DFT results

Task: estimate the r²SCAN+rVV10 result for cubic BiI (Fm-3m, #225).
Answer: volume of the conventional unit cell (Z = 4) 296.2 Å³

Q: What does PET-OMAD-S (machine-learned potential) give for delafossite LaCuO2 (R-3m)?
A: The volume of the conventional unit cell (hexagonal axes) is 216.1 Å³, the number of atoms in the cell is 12 and the volume per atom is 18.01 Å³.

Q: What does AM05 give for orthorhombic CuNiRuTa (Pmmm, #47)?
A: The volume of the conventional unit cell is 51.94 Å³ and the number of formula units Z is 1.

Q: What does PBEsol give for Mo2WPt6Cu3 (Cmmm)?
A: The volume of the conventional unit cell (Z = 2) is 338.3 Å³.